Simulation summary

## junction between MgS₁₋ₓSeₓ (x = 0.125) and Cd₀.₀₆₂₅Mg₀.₉₃₇₅S₀.₅₆₂₅Se₀.₄₃₇₅, coherently strained to (001)-oriented GaAs
HSE06 + SOC results
electron barrier from the first layer into the second: -0.182 eV
hole barrier from the first layer into the second: -0.434 eV
computed first layer's gap: 4.234 eV
computed second layer's gap: 3.619 eV

## pyrite-type CdSe₂
r2SCAN+rVV10 results
vibrational free energy (50 K): 22 meV/atom
vibrational free energy (100 K): 15 meV/atom
vibrational free energy (200 K): -11 meV/atom
vibrational free energy (298 K): -50 meV/atom
vibrational free energy (600 K): -210 meV/atom
vibrational free energy (1000 K): -483 meV/atom

## Zr₂ZnAl (#139)
GGA-PBEsol results
remark: without LO-TO splitting
top optical phonon: 313 cm⁻¹

## SrZn₂Sb₂ (#164), Li_Sr center, in the growth that favours it most
r2SCAN+rVV10 with HSE06 band edges results
formation energy with Fermi level at valence band top (charge 0): 0.36 eV
formation energy with Fermi level at valence band top (charge -1): 0.38 eV